DFT results

| compound | symmetry | system | theory | remark | magnetic moment per atom [μB/atom] |
|---|---|---|---|---|---|
| Li2Se3Sn | No. 9 | - | r2SCAN+rVV10 | - | 0.0 |
| zirconyl fluoride | No. 12 | - | DFT (PBE) | - | 0.0 |
| manganese(III) oxyhydroxide | No. 43 | - | r2SCAN+U | - | 0.0 |
| CsAu | Pm-3m | - | r2SCAN+rVV10 | - | 0.0 |
| cesium hexafluorotantalate(V) | No. 148 | - | DFT (r2SCAN) | - | 0.0 |
| CsS2TeTl | No. 9 | - | r2SCAN+rVV10 | - | 0.0 |
| Fe4SbAs | P4mm | -3.6% biaxial strain in the (110) plane | r2SCAN+rVV10 | - | 1.6 |
| B3C3Nb | No. 223 | - | DFT (PBE) | - | 0.0 |
| GaTeZr | No. 139 | - | DFT (r2SCAN) | - | 0.0 |
| CsGaO2 | No. 65 | - | DFT (r2SCAN) | - | 0.0 |
| Ga3Mn | No. 221 | - | DFT (r2SCAN) | - | 0.9 |
| copper barium tin selenide | No. 40 | - | DFT (r2SCAN) | - | 0.0 |
| PtSiS | P213 | - | DFT (r2SCAN) | - | 0.0 |
| S7Sc2Zr3 | No. 12 | - | DFT (r2SCAN) | - | 0.0 |
| Mn3Cl8 | R-3m | - | r2SCAN+rVV10 | - | 1.2 |
| rubidium metaphosphate | No. 160 | - | hybrid DFT (HSE06) | - | 0.0 |
| Ni5RhIn3Sn3 | Pmm2 | - | DFT (r2SCAN) | - | 0.0 |
| Be2RuTi | No. 225 | - | DFT (PBE) | - | 0.0 |
| LiMg2Pd | No. 225 | - | DFT (r2SCAN) | - | 0.0 |
| F4Fe2MnO2 | No. 136 | - | HSE06+D3 | - | 0.0 |
| RbLuF4 | P21/m | - | DFT (r2SCAN) | - | 0.0 |
| K2TeBr6 | P21/c | - | DFT (PBE) | - | 0.0 |
| I2Na5PS4 | No. 38 | - | r2SCAN+rVV10 | - | 0.0 |
| FeOCl·H2O | No. 4 | - | DFT (PBE) | - | 0.0 |
| N3TaZn2 | No. 164 | - | HSE06+D3 | - | 0.0 |
| As4EuRh4Sr | No. 123 | - | DFT (r2SCAN) | - | 0.0 |
| VSnSe4 | P-3m1 | - | r2SCAN+rVV10 | - | 0.2 |
| PdSrTl2 | No. 63 | - | DFT (r2SCAN) | - | 0.0 |
| Be4Cu2S3 | No. 115 | - | DFT (PBE) | - | 0.0 |
| INi2Y2 | No. 194 | - | r2SCAN+rVV10 | the magnetic order is undecided | 0.0 |
| Ba2Br6Sr | No. 71 | - | r2SCAN+rVV10 | - | 0.0 |
| Mg(OH)Cl | P63mc | - | DFT (PBE) | - | 0.0 |